monoclinic HfSe3 (101) deposited on cubic AlAs (100) / r²SCAN+rVV10 / work of separation: 0.95 J/m2 / shortest interatomic distance across the interface: 2.43 Å / interface dipole potential step ΔV: -0.70 eV
tetragonal RbAgO (110) deposited on cubic BeSe (100) / r²SCAN+rVV10 / work of separation: 1.17 J/m2 / shortest interatomic distance across the interface: 1.54 Å / interface dipole potential step ΔV: -4.53 eV
cubic GeTe (110) deposited on orthorhombic CaZrO3 (001) / r²SCAN+rVV10 / work of separation: 0.92 J/m2 / shortest interatomic distance across the interface: 1.92 Å
orthorhombic SrH2 (011) deposited on hexagonal Ba4Ta2O9 (10-10) / r²SCAN+rVV10 / work of separation: 0.77 J/m2 / shortest interatomic distance across the interface: 2.52 Å / interface dipole potential step ΔV: 1.82 eV
cubic Laves phase YPt2 (111) deposited on trigonal Ge2Sb2Te5 (0001) / r²SCAN+rVV10 (remark: this method failed a lab check: work of separation) / work of separation: 1.87 J/m2
Pmmn Cu3Al(001) on P-3m1 MgCl2(0001) / r²SCAN+rVV10 (remark: this method failed a lab check: work of separation) / work of separation: 0.276 J/m2
β-W (100) deposited on tetragonal WSi2 (001) / r²SCAN+rVV10 / work of separation: 5.19 J/m2 / shortest interatomic distance across the interface: 2.42 Å / ΔΦ (W relative to WSi2): 0.483 eV
rhombohedral CdCN2 (01-12) deposited on tetragonal WO3 (001) / r²SCAN+rVV10 / work of separation: 0.42 J/m2 / shortest interatomic distance across the interface: 2.34 Å / interface dipole potential step ΔV: -1.10 eV
rhombohedral NaHF2 (01-12) deposited on ferroelectric orthorhombic ZrO2 (100), fit 2 / r²SCAN+rVV10 / work of separation: 0.913 J/m2 / shortest interatomic distance across the interface: 1.02 Å / interface dipole potential step ΔV: -0.995 eV
Fm-3m Al(100) on Pnma ZrGe(110), fit 4 / r²SCAN+rVV10 / work of separation: 2.21 J/m2 / shortest interatomic distance across the interface: 2.58 Å / ΔΦ (Al relative to ZrGe): 0.655 eV
F-43m GaP(110) on Fm-3m BaF2(110), fit 3 / r²SCAN+rVV10 / work of separation: 0.437 J/m2 / shortest interatomic distance across the interface: 1.93 Å / interface dipole potential step ΔV: 2.26 eV
zinc-blende BeTe (110) deposited on antifluorite Na2O (110) / r²SCAN+rVV10 / work of separation: 1.79 J/m2 / shortest interatomic distance across the interface: 1.49 Å / interface dipole potential step ΔV: 3.56 eV